[r2SCAN] monoclinic K4ZnFe2GeS8 (P2): total magnetic moment = 0.00 μB per formula unit